First-principles data

n = 3 Ruddlesden–Popper Ti3Sr4O10, Co interstitial
functional: r2SCAN, against HSE06's band edges
min(E_T − E_V, E_C − E_T) for the deepest defect level: 1.65 eV